Compound	Symmetry	Functional	Net magnetic moment per formula unit [μB]
trigonal CaMnTeO₆	P312	r2SCAN	0.00
BeTi2O2(AsO4)2	Fdd2	r2SCAN	0.00